{"compound": "BiMnO3", "space_group": "C2/c", "method": "Meep, on r2SCAN+U with the gap of HSE06", "WGP extinction ratio at 193 nm [dB]": 35.8, "transmission of the wire grid at 193 nm [%]": 18}
{"compound": "Fe7TaO12", "space_group": "P1", "method": "Meep, on r2SCAN with the gap of HSE06", "WGP extinction ratio at 193 nm [dB]": 34.3, "transmission of the wire grid at 193 nm [%]": 28}